Tm6RuO12 in R-3 | r2SCAN | cell volume V (hexagonal axes) 725.0 Å³ | number of formula units Z 3
CsRbH2 in P4/mmm | PET-OMAD-S (machine-learned potential) | cell volume V 114.2 Å³ | number of formula units Z 1
RbCuCdO2 in P2/c | r2SCAN | cell volume V (Z = 2) 183.8 Å³
Ba3Dy2P4S16 in Pbcn | BEEF-vdW | cell volume V (100 atoms) 2618 Å³
PbBi6O12 in P-1 | r2SCAN | cell volume V 592.4 Å³ | number of atoms in the cell 38
SnS in P21/m | PET-MAD-S 1.6 (machine-learned potential) | cell volume V (Z = 2) 100.5 Å³ | volume per atom 25.14 Å³
CdPt5As in P4/mmm | PET-OMat-S (machine-learned potential) | cell volume V (Z = 1) 117.5 Å³
R8 Sn | PET-MAD-S 1.6 (machine-learned potential) | cell volume V (hexagonal axes) 758.0 Å³ | number of atoms in the cell 24